DFT results

formula; space group; functional; remark; top zone-centre optical mode [1/cm]
U3O8(OH)2; P-1, triclinic; DFT-r2SCAN; without LO-TO splitting; 3561
CaPtN; P42/mmc; SevenNet-l3i5 (machine-learned potential); without LO-TO splitting; 831